Task: estimate the DFT-r2SCAN result for Ca₃SiSe₅ [R-3m, rhombohedral].
Answer: calculated band gap 1.71 eV

Task: estimate the r2SCAN+U result for the (100) surface of Ruddlesden-Popper Sr3Fe2O6 [I4/mmm].
Answer: surface energy γ 0.96 J/m²

Task: estimate the HISS result for Sn₂SiGeO₈ [I-4m2, tetragonal].
Answer: Debye temperature (elastic) 594.3 K

Q: What does rev-vdW-DF2 give for C15 ZrCo2 [Fd-3m]?
A: The net magnetic moment μ is 0.00 μB/atom.

Q: What does r2SCAN+U give for NiCr2PaO8 [I-4m2]?
A: The ΔEf is -2.21 eV/atom.

Q: What does DFT-HSE06 give for Sr3AsClBr2 [P4/mmm]?
A: The V/N is 34.2 Å³ per atom.

Task: estimate the r2SCAN+rVV10 result for potassium gold protactinium telluride (K₂Au₂PaTe₄) [C2/m, monoclinic].
Answer: potassium electric field gradient (Vzz) 0.119 ×10²¹ V/m², asymmetry parameter of the electric field gradient at K 0.85, unsigned quadrupole coupling constant (QCC) of K 0.174 MHz and max. NQR freq. (K) 0.097 MHz

Q: What does DFT-r2SCAN give for Li2MgHgN2 [R3m]?
A: The volumetric mass density is 6.316 g/cm3, the average distance from each atom to its closest neighbor is 2.166 Å, the lattice parameter a is 3.573 Å, the cell length c is 19.03 Å and the average distance from the Hg site to its 10 nearest neighbors is 2.530 Å.

Task: estimate the DFT-r2SCAN result for the Sc-Pd-Ga compound ScPd₅Ga₂ [I4/mmm, tetragonal].
Answer: real part of the dielectric constant at a wavelength of 633 nm 8.5 and imaginary part of the dielectric function at 633 nm 21

Q: What does DFT-r2SCAN give for KHfON [Pca2₁, orthorhombic]?
A: The potassium electric field gradient (Vzz) is -1.58 ×10²¹ V/m², the asymmetry parameter of the electric field gradient at K is 0.54, the unsigned quadrupole coupling constant (QCC) of K is 2.30 MHz, the max. NQR freq. (K) is 1.20 MHz, the hafnium electric field gradient (Vzz) is -13.2 ×10²¹ V/m² and the asymmetry parameter of the electric field gradient at Hf is 0.70.

Task: estimate the HSE06 + spin-orbit coupling result for electrons in UO₂(H₂AsO₄)₂·H₂O [C2/c, monoclinic] (remark: The electrons are so heavy that they may hop rather than move in bands, which the calculation assumes).
Answer: S (300 K, doping 1e+18 cm⁻³) -794 μV K⁻¹, S (300 K, doping 1e+19 cm⁻³) -596 μV K⁻¹, S (300 K, doping 1e+20 cm⁻³) -397 μV K⁻¹ and S (300 K, doping 1e+21 cm⁻³) -192 μV K⁻¹

Q: What does DFT-r2SCAN give for strontium zirconium palladium antimonide (SrZrPd₂Sb₂) [P-3m1, trigonal]?
A: The number of electrons in occupied 4d states per Zr atom is 2.9, the centroid of the occupied Zr 4d PDOS (EF = 0) is -2.98 eV, the number of electrons in occupied 4d states per Pd atom is 9.4, the centroid of the occupied Pd 4d PDOS (EF = 0) is -3.60 eV, the number of electrons in occupied 5s states per Sb atom is 1.6 and the centroid of the occupied Sb 5s PDOS (EF = 0) is -10.05 eV.

Task: estimate the DFT-PBEsol result for Ca2SeF2 [I4/mmm].
Answer: me* 0.52 m0

Task: estimate the DFT-r2SCAN result for calcium platinum nitride (Ca₄Pt₂N) [I4/mmm, tetragonal].
Answer: N(EF) 0.46 per eV per atom

Task: estimate the DFT-r2SCAN result for rhodium zinc germanide (Rh₄Zn₃Ge) [I4/mmm, tetragonal].
Answer: real part of the dielectric constant at a wavelength of 633 nm 3.1 and imaginary part of the dielectric function at 633 nm 16

Task: estimate the r2SCAN+U result for a (100) slab of FeSO₄ (iron(II) sulphate) [Pnma, orthorhombic] (O termination above S and 3 O).
Answer: mean in-plane tensile surface stress 0.4 N/m